Calculated properties

compound & space group & case & method & remark & result \\
\hline
wurtzite gallium mononitride & P63mc, hexagonal & (Ca(Ga)–Li(i)) defect complex & HSE06 & shallow levels aren't counted & highest charge state in which the defect is stable 1 e; most negative thermodynamically stable charge state 0 e \\
Br8K2TlU & P2/m, monoclinic & - & r2SCAN+U shifted to the HSE06 gap & - & calculated excess of the optical onset over the energy gap 0.19 eV; threshold energy for direct absorption of 10 per micrometer 1.07 eV; 589 nm absorption coefficient due to k-conserving transitions 3.2 per μm; ideal solar cell efficiency η (thickness L = 0.5 μm, direct absorption) 13.8 % \\
O13Sc2Te5 & P-1, triclinic & (021) slab, top layer 2 O, then Sc2Te3O7, from the bulk band edges & HSE06 & - & E_vac − E_CBM 2.87 eV \\
LaN2P & C2/c, monoclinic & at 600 K & r2SCAN & - & cutoff frequency for 50% of the phonon heat transport in 100 nm grains 65 cm-1; cutoff frequency for 90% of the phonon heat transport in 100 nm grains 229 cm-1 \\
Ge3Mo5 & I4/mcm, tetragonal & +1.5% uniaxial strain along [001] & LDA & - & D(E) averaged from about 0.4 eV below to about 0.4 eV above E_F 0.713 states/eV per atom \\
GeLaNi2 & R-3m, rhombohedral & - & r2SCAN & - & interband imaginary permittivity ε″ at 0.5 eV 39; interband imaginary permittivity ε″ at 0.75 eV 29; interband imaginary permittivity ε″ at 1 eV 21; interband imaginary permittivity ε″ at 1.25 eV 19; interband imaginary permittivity ε″ at 1.5 eV 26; interband imaginary permittivity ε″ at 2 eV 14 \\
lanthanum zirconium oxide pyrochlore & - & - & HSE06+BSE & doubtful & lowest direct exciton binding energy 0.580 eV; index of refraction n at a wavelength of 589 nm accounting for electron-hole attraction 2.086 \\
MgCl2 (0001) deposited on Ca2Sn (001) & - & - & r2SCAN+rVV10 with HSE06 band edges & - & valence-band offset (MgCl2 minus Ca2Sn) -6.86 eV; conduction-band offset (MgCl2 minus Ca2Sn) -0.234 eV \\